RbSO2F in P21/m
functional: r2SCAN
a-axis electron effective mass: 0.67 m0
effective mass of electrons along the crystallographic b axis: 12 m0

Ba₄BiI₅ in Immm, No. 71
functional: PET-OMAD-S (machine-learned potential)
remark: without LO-TO splitting
highest optical phonon frequency at Γ: 111 1/cm

Cu₃ZnPo₄ in I4̄2m, No. 121
functional: r2SCAN+rVV10
density: 8.08 g/cm^3
ΔE vs. competing phases: 171 meV atom⁻¹
cohesive energy per atom: 2.89 eV atom⁻¹
density of states at the Fermi energy: 0.61 per eV per atom

B20 PtAl
functional: optPBE-vdW
DOS near EF (about ±0.2 eV): 0.229 states/eV per atom

Sr3Sb2 in Pnma, no spin
functional: r2SCAN
theoretical electronic band gap: 1.15 eV

LaO in Fddd
functional: r2SCAN+rVV10
11 component of the elastic stiffness tensor in Voigt notation: 131 GPa
12 component of the elastic stiffness tensor in Voigt notation: 44.2 GPa
13 component of the elastic stiffness tensor in Voigt notation: 72.1 GPa
22 component of the elastic stiffness tensor in Voigt notation: 64.9 GPa
23 component of the elastic stiffness tensor in Voigt notation: 28.5 GPa
33 component of the elastic stiffness tensor in Voigt notation: 104 GPa

CuMn2Ti3(PO4)6 in P1
functional: HSE06
theoretical electronic band gap: 3.52 eV

AgGaSiSe4 in I-4
functional: r2SCAN+rVV10
square root of the per-axis mean-square displacement (MSD) of Ag at 0 K: 0.051 angstrom
square root of the per-axis mean-square displacement (MSD) of Ga at 0 K: 0.046 angstrom
square root of the per-axis mean-square displacement (MSD) of Si at 0 K: 0.049 angstrom
square root of the per-axis mean-square displacement (MSD) of Se at 0 K: 0.044 angstrom